Within TM, MoMnFeAl (#216) is found to have a density of states within about 0.2 eV of the Fermi level of 0.373 states/eV per atom and a mean Fermi velocity of 1.993 10⁵ m/s. Within HSE06 hybrid DFT, S on O's site in amorphous TiO2 (mean over sites) (remark: this method failed its lab check; a learned potential made the glass) is found to have a transition level above valence band (+2/+1) of 3.50 eV, a transition level below conduction band (+2/+1) of 0.74 eV, a transition level above valence band (+1/0) of 2.06 eV, a transition level below conduction band (+1/0) of 2.18 eV, a transition level above valence band (0/-1) of 3.80 eV and a transition level below conduction band (0/-1) of 0.44 eV.